Simulation summary

Cu6ZnCdSn4O12 (I4mm, no. 107)
functional: r²SCAN+rVV10
unit cell volume: 686.3 Å³
number of atoms in the cell: 48

Ti2Se (P6_3/mmc, no. 194)
functional: HSE06
unit-cell volume: 102.9 Å³
number of formula units Z: 2
volume per atom: 17.15 Å³

Ni3Si (Pm-3m)
functional: r²SCAN+rVV10
unit cell volume (Z = 1): 41.24 Å³
volume per atom: 10.31 Å³

hcp Dy
functional: revTPSS
volume of the unit cell: 61.00 Å³
number of atoms in the cell: 2

Fe3Si2 (R-3m, no. 166)
functional: r²SCAN
unit cell volume (hexagonal axes, Z = 6): 381.3 Å³

CsKCr4As4 (C2/m, no. 12)
functional: PET-OMat-S (machine-learned potential)
unit cell volume: 424.6 Å³
number of formula units Z: 2

Mg2ZnO3 (Immm, no. 71)
functional: LDA
volume of the conventional unit cell (Z = 2): 110.5 Å³

Ac2O3 (P-3m1)
functional: r²SCAN
cell volume: 91.70 Å³
number of atoms in the cell: 5

V4Ni4GaSi3 (P-43m, no. 215)
functional: MACE-MPA-0 (machine-learned potential)
unit cell volume (12 atoms): 165.4 Å³
volume per atom: 13.79 Å³

AsSb3Se2Te4 (R3m, no. 160)
functional: r²SCAN+D3(BJ)
unit cell volume (hexagonal axes, 30 atoms): 890.4 Å³

SrMgZnN2 (I4mm, no. 107)
functional: MS1
unit cell volume (Z = 2): 163.6 Å³
volume per atom: 16.36 Å³

Bi2Se2Te (R3m, no. 160)
functional: rVV10
unit-cell volume (hexagonal axes): 478.0 Å³
number of formula units Z: 3
volume per atom: 31.87 Å³

HgZn3STe3 (R3m, no. 160)
functional: Stillinger-Weber (force field)
unit cell volume (hexagonal axes): 650.4 Å³
number of formula units Z: 3

Sn2BO3Cl (P321, no. 150)
functional: GGA-PBEsol
unit cell volume: 123.4 Å³
number of formula units Z: 1
volume per atom: 17.62 Å³

CsNa2ScP2O8 (P-3m1, no. 164)
functional: GGA-PBEsol
unit cell volume: 190.2 Å³
number of formula units Z: 1
volume per atom: 13.59 Å³

ScHfTi2N4 (P6_3mc, no. 186)
functional: r²SCAN
volume of the conventional unit cell: 166.9 Å³
number of formula units Z: 2
volume per atom: 10.43 Å³

InGaPBi (R3m, no. 160)
functional: r²SCAN
cell volume V (hexagonal axes): 343.7 Å³
number of formula units Z: 3

Y4InSe2S (I4/mmm, no. 139)
functional: LDA
volume of the conventional unit cell (16 atoms): 368.5 Å³
volume per atom: 23.03 Å³

Ru5Pt (P-62m, no. 189)
functional: BEEF-vdW
unit cell volume (6 atoms): 85.14 Å³

In5PAs2Sb2 (R3m, no. 160)
functional: GGA-PBEsol
cell volume V (hexagonal axes): 903.7 Å³
number of formula units Z: 3
volume per atom: 30.12 Å³

InGaN2 (P-4m2, no. 115)
functional: SevenNet-l3i5 (machine-learned potential)
cell volume V: 55.29 Å³
number of formula units Z: 1

B2 CdAu
functional: GGA-PBE
cell volume (2 atoms): 37.53 Å³
volume per atom: 18.76 Å³

Hf2TaSe6 (R-3, no. 148)
functional: rev-vdW-DF2
unit cell volume (hexagonal axes, 27 atoms): 636.7 Å³

Cs2K2OI2 (I4/mmm, no. 139)
functional: SCAN
cell volume V: 560.3 Å³
number of formula units Z: 2
volume per atom: 40.02 Å³